At the PBEsol level, SnSi₅ in I4̄m2 shows a lowest zone-centre optic mode frequency (negative when imaginary) of 80.20 1/cm, an average linear CTE at room temperature of 2.938 ×10⁻⁶ K⁻¹, a thermodynamic Grüneisen parameter γth at room temperature of 0.457, a heat capacity at constant pressure (300 K) of 125.58 J/(mol K) and an absolute entropy at 298.15 K of 141.66 J/(mol K). At the PBEsol level, cubic sodium antimonide (Na3Sb) shows a lowest zone-centre optic mode frequency (negative when imaginary) of 85.22 1/cm, an average linear CTE at room temperature of 43.30 ×10⁻⁶ K⁻¹, a thermodynamic Grüneisen parameter γth at room temperature of 1.915, a heat capacity at constant pressure (300 K) of 103.92 J/(mol K) and an absolute entropy at 298.15 K of 171.52 J/(mol K). In the lab, Na3Sb (P63/mmc) shows a standard entropy of 176.2 J/(mol K) (298 K).